We ran HSE06 on ordered Ga0.375Al0.625P0.125As0.875 (space group Pm) (uniaxial strain ∥ [001]: +0.8%) and found that its distance from phosphorus to the furthest atom in its first coordination sphere is 2.415 Å and its mean transverse normal strain is -0.165 %.
We ran r2SCAN on Bi3Zn4Ba2P (space group C222) (-1.5% isotropic strain within the (001) plane) and found that its distance from phosphorus to the furthest atom in its first coordination sphere is 2.572 Å and its strain perpendicular to the (001) plane is 0.745 %.